compound; space group; system; theory; result
InI (indium(I) iodide); -; (010)-oriented film, thickness ≈ 12 Å, K substituted for the outermost In; DFT-PBE; ionization energy 3.7 eV
GaAl2As2P; P3m1; (11-20) surface, 7.9 Å film; LAK; surface ionization energy 5.7 eV
ordered CdS0.5Se0.5; P63mc, no. 186; (10-10) facet, 3.7-Å-thick slab; HSE06@PBE; surface ionization energy 6.2 eV
ordered GaTe0.25Se0.75; Cm, no. 8; atomically thin sheet, 2L; DFT-r2SCAN; surface ionization energy 5.4 eV